Calculated properties

Ge3In6La7Pd5 in P-6, no. 174 / r²SCAN / electrons per atom (filled shells, In 5s) 1.1 / band centre from the Fermi level (filled shells, In 5s) -5.55 eV / electrons per atom (filled shells, In 5p) 2.0 / band centre from the Fermi level (filled shells, In 5p) -2.19 eV / electrons per atom (filled shells, Ge 4s) 1.3 / band centre from the Fermi level (filled shells, Ge 4s) -8.47 eV
AcH6Rh in R-3m, no. 166 / r²SCAN / electrons per atom (filled shells, H 1s) 1.1 / band centre from the valence band top (filled shells, H 1s) -2.54 eV
MnCm6Si2S14 in P3, no. 143 / r²SCAN / electrons per atom (filled shells, Mn 3d) 5.3 / band centre from the valence band top (filled shells, Mn 3d) -2.59 eV / electrons per atom (filled shells, Cm 6d) 1.8 / electrons per atom (filled shells, Cm 5f) 7.1 / band centre from the valence band top (filled shells, Cm 5f) -2.99 eV / electrons per atom (filled shells, Si 3p) 2.1
NPdTiZr2 in P4/mmm, no. 123 / r²SCAN / electrons per atom (filled shells, Zr 4d) 2.9 / band centre from the Fermi level (filled shells, Zr 4d) -2.18 eV / electrons per atom (filled shells, Ti 3d) 2.7 / band centre from the Fermi level (filled shells, Ti 3d) -1.69 eV / electrons per atom (filled shells, Pd 4d) 9.2 / band centre from the Fermi level (filled shells, Pd 4d) -3.29 eV
In7La3Ni2 in Cmmm, no. 65 / r²SCAN / electrons per atom (filled shells, La 5d) 2.2 / band centre from the Fermi level (filled shells, La 5d) -1.91 eV / electrons per atom (filled shells, La 4f) 0.1 / band centre from the Fermi level (filled shells, La 4f) -1.31 eV / electrons per atom (filled shells, Ni 3d) 8.9 / band centre from the Fermi level (filled shells, Ni 3d) -1.67 eV
F7Hg2KRb2 in I4/mmm, no. 139 / r²SCAN / electrons per atom (filled shells, Rb 4p) 6.0 / band centre from the valence band top (filled shells, Rb 4p) -9.10 eV / electrons per atom (filled shells, K 3p) 6.0 / band centre from the valence band top (filled shells, K 3p) -12.01 eV / electrons per atom (filled shells, Hg 5d) 9.9 / band centre from the valence band top (filled shells, Hg 5d) -4.36 eV
RbVF4 in Cmmm / r2SCAN+U / electrons per atom (filled shells, Rb 4p) 6.0 / band centre from the valence band top (filled shells, Rb 4p) -10.36 eV / electrons per atom (filled shells, V 3d) 2.9 / band centre from the valence band top (filled shells, V 3d) -2.47 eV / electrons per atom (filled shells, F 2p) 5.7 / band centre from the valence band top (filled shells, F 2p) -4.78 eV
Mg14YZr in P-6m2, no. 187 / r²SCAN / electrons per atom (filled shells, Y 4d) 3.1 / band centre from the Fermi level (filled shells, Y 4d) -1.25 eV / electrons per atom (filled shells, Zr 4d) 3.9 / band centre from the Fermi level (filled shells, Zr 4d) -1.11 eV
AuCu14Ge in Amm2, no. 38 / r²SCAN / electrons per atom (filled shells, Ge 4p) 3.4 / band centre from the Fermi level (filled shells, Ge 4p) -4.66 eV
IrSnSrZn in R3m, no. 160 / r²SCAN / electrons per atom (filled shells, Sn 5p) 3.3 / band centre from the Fermi level (filled shells, Sn 5p) -2.92 eV
GePd6Pt in Cmmm, no. 65 / r²SCAN / electrons per atom (filled shells, Ge 4p) 2.5 / band centre from the Fermi level (filled shells, Ge 4p) -4.44 eV
BaCu4F12 in Im-3m, no. 229 / r²SCAN / electrons per atom (filled shells, Ba 5p) 5.9 / band centre from the Fermi level (filled shells, Ba 5p) -10.18 eV / electrons per atom (filled shells, Cu 3d) 8.9 / band centre from the Fermi level (filled shells, Cu 3d) -3.55 eV / electrons per atom (filled shells, F 2p) 5.7 / band centre from the Fermi level (filled shells, F 2p) -3.72 eV
Ge6Ti2W in C222, no. 21 / r²SCAN / electrons per atom (filled shells, Ti 3d) 3.1 / band centre from the Fermi level (filled shells, Ti 3d) -1.94 eV / electrons per atom (filled shells, W 5d) 5.2 / band centre from the Fermi level (filled shells, W 5d) -2.81 eV / electrons per atom (filled shells, Ge 4s) 1.4 / band centre from the Fermi level (filled shells, Ge 4s) -8.81 eV
PSZr in Immm, no. 71 / r²SCAN / electrons per atom (filled shells, Zr 4d) 2.8 / electrons per atom (filled shells, P 3p) 3.6 / band centre from the Fermi level (filled shells, P 3p) -2.94 eV / electrons per atom (filled shells, S 3p) 4.6 / band centre from the Fermi level (filled shells, S 3p) -3.29 eV
AuBrTe2 in Cm, no. 8 / r2SCAN+rVV10 / electrons per atom (filled shells, Au 5d) 9.5 / band centre from the Fermi level (filled shells, Au 5d) -5.07 eV / electrons per atom (filled shells, Te 5s) 1.9 / band centre from the Fermi level (filled shells, Te 5s) -11.88 eV / electrons per atom (filled shells, Te 5p) 3.9 / band centre from the Fermi level (filled shells, Te 5p) -3.74 eV
C20H40Ag2N2O6S8 in P-1, no. 2 / r2SCAN+rVV10 / electrons per atom (filled shells, Ag 4d) 9.9 / band centre from the valence band top (filled shells, Ag 4d) -2.72 eV / electrons per atom (filled shells, C 2p) 3.0 / band centre from the valence band top (filled shells, C 2p) -5.71 eV / electrons per atom (filled shells, O 2p) 4.5 / band centre from the valence band top (filled shells, O 2p) -3.59 eV
AlNb2Ni2 in Cmmm, no. 65 / r²SCAN / electrons per atom (filled shells, Nb 4d) 4.4 / band centre from the Fermi level (filled shells, Nb 4d) -2.40 eV / electrons per atom (filled shells, Ni 3d) 8.8 / band centre from the Fermi level (filled shells, Ni 3d) -2.22 eV / electrons per atom (filled shells, Al 3p) 2.3 / band centre from the Fermi level (filled shells, Al 3p) -3.22 eV
AlCu3La3 in Cmcm, no. 63 / r²SCAN / electrons per atom (filled shells, La 5d) 2.3 / band centre from the Fermi level (filled shells, La 5d) -1.77 eV / electrons per atom (filled shells, La 4f) 0.2 / band centre from the Fermi level (filled shells, La 4f) -1.47 eV / electrons per atom (filled shells, Cu 3d) 9.7 / band centre from the Fermi level (filled shells, Cu 3d) -3.26 eV
Ni3Sc3Zn8 in Immm, no. 71 / r²SCAN / electrons per atom (filled shells, Sc 3d) 2.1 / band centre from the Fermi level (filled shells, Sc 3d) -1.94 eV / electrons per atom (filled shells, Ni 3d) 9.0 / band centre from the Fermi level (filled shells, Ni 3d) -1.90 eV / electrons per atom (filled shells, Zn 3d) 10 / band centre from the Fermi level (filled shells, Zn 3d) -7.54 eV
Co5IrTe12 in C2/m, no. 12 / r2SCAN+rVV10 / electrons per atom (filled shells, Co 3d) 8.0 / band centre from the Fermi level (filled shells, Co 3d) -1.59 eV / electrons per atom (filled shells, Ir 5d) 8.1 / band centre from the Fermi level (filled shells, Ir 5d) -2.89 eV / electrons per atom (filled shells, Te 5s) 1.9 / band centre from the Fermi level (filled shells, Te 5s) -11.48 eV
C22H36MnN6O12 in P-1, no. 2 / r2SCAN+rVV10 / electrons per atom (filled shells, N 2p) 3.3 / band centre from the valence band top (filled shells, N 2p) -6.21 eV / electrons per atom (filled shells, H 1s) 0.6 / band centre from the valence band top (filled shells, H 1s) -6.75 eV / electrons per atom (filled shells, Mn 3d) 5.2 / band centre from the valence band top (filled shells, Mn 3d) -1.93 eV
Au2BaGeS4 in C2221, no. 20 / r²SCAN / electrons per atom (filled shells, Ge 4p) 2.2 / electrons per atom (filled shells, S 3p) 4.8 / band centre from the valence band top (filled shells, S 3p) -3.25 eV
Ca4O10Ti3 in I4/mmm, no. 139 / r²SCAN / electrons per atom (filled shells, Ti 3d) 2.0 / band centre from the valence band top (filled shells, Ti 3d) -3.57 eV / electrons per atom (filled shells, O 2p) 5.1 / band centre from the valence band top (filled shells, O 2p) -2.35 eV
C16H28N2NiO8 in P-1, no. 2 / r2SCAN+rVV10 / electrons per atom (filled shells, N 2p) 3.4 / band centre from the valence band top (filled shells, N 2p) -5.55 eV / electrons per atom (filled shells, H 1s) 0.7 / band centre from the valence band top (filled shells, H 1s) -6.12 eV / electrons per atom (filled shells, Ni 3d) 8.3 / band centre from the valence band top (filled shells, Ni 3d) -2.08 eV
BLaNi2Ru in P4/mmm, no. 123 / r²SCAN / electrons per atom (filled shells, Ru 4d) 7.4 / band centre from the Fermi level (filled shells, Ru 4d) -2.42 eV / electrons per atom (filled shells, B 2p) 2.7 / band centre from the Fermi level (filled shells, B 2p) -4.29 eV
AgInO4Pd in Imma, no. 74 / r²SCAN / electrons per atom (filled shells, In 5p) 0.7 / band centre from the valence band top (filled shells, In 5p) -4.15 eV / electrons per atom (filled shells, O 2p) 4.9 / band centre from the valence band top (filled shells, O 2p) -3.63 eV
C15 Pt2Tm / r²SCAN / electrons per atom (filled shells, Tm 5d) 2.1 / band centre from the Fermi level (filled shells, Tm 5d) -3.23 eV / electrons per atom (filled shells, Pt 5d) 8.9 / band centre from the Fermi level (filled shells, Pt 5d) -3.72 eV
ordered Na1.5Li1.5FeCO7P in P1, no. 1 / r2SCAN+U / electrons per atom (filled shells, O 2p) 5.0 / band centre from the valence band top (filled shells, O 2p) -4.52 eV
CsO9S2V in P21/c, no. 14 / r²SCAN / electrons per atom (filled shells, Cs 5p) 6.0 / band centre from the valence band top (filled shells, Cs 5p) -5.20 eV / electrons per atom (filled shells, V 3d) 2.9 / band centre from the valence band top (filled shells, V 3d) -3.67 eV / electrons per atom (filled shells, S 3p) 1.2 / band centre from the valence band top (filled shells, S 3p) -5.99 eV
C16H12ClNO2S in Cc, no. 9 / r2SCAN+rVV10 / electrons per atom (filled shells, C 2p) 2.7 / band centre from the valence band top (filled shells, C 2p) -5.22 eV / electrons per atom (filled shells, H 1s) 0.7 / band centre from the valence band top (filled shells, H 1s) -6.01 eV / electrons per atom (filled shells, O 2p) 4.6 / band centre from the valence band top (filled shells, O 2p) -3.84 eV
AuInPt2 in I4/mmm, no. 139 / r²SCAN / electrons per atom (filled shells, In 5p) 2.2 / band centre from the Fermi level (filled shells, In 5p) -4.52 eV
Ta6Nb5Ir in Immm / r²SCAN / electrons per atom (filled shells, Ta 5d) 3.9 / band centre from the Fermi level (filled shells, Ta 5d) -1.89 eV / electrons per atom (filled shells, Nb 4d) 4.4 / band centre from the Fermi level (filled shells, Nb 4d) -1.77 eV / electrons per atom (filled shells, Ir 5d) 7.8 / band centre from the Fermi level (filled shells, Ir 5d) -3.56 eV